CsF₆Os (R3̄) by r²SCAN0 (remark: other calculations of this phase find no net moment) → net magnetic moment 3.00 μB per formula unit
La4V3SiO16 (C2) by r²SCAN+U (remark: the magnetic order is undecided) → net magnetic moment 1.00 μB per formula unit